Simulation summary

Q: What does PW91 give for BaSrHfTiO6 in F-43m, No. 216?
A: The conventional cell volume (40 atoms) is 542.8 Å³.

Task: estimate the GAM result for Na2NiSnTe4 in I-4, No. 82 (remark: doubtful: it relaxed to a cell whose proportions differ from the given one's by over 8%).
Answer: conventional cell volume 559.8 Å³, number of atoms in the cell 16 and volume per atom 34.99 Å³

Q: What does hybrid DFT (HSE06) give for Sr2Y2Hf2O9 in P-3c1, No. 165?
A: The conventional cell volume is 431.7 Å³, the number of atoms in the cell is 30 and the volume per atom is 14.39 Å³.

Task: estimate the DFT (r2SCAN) result for BiNb2SbS4 in P-3m1, No. 164.
Answer: conventional cell volume (Z = 1) 172.8 Å³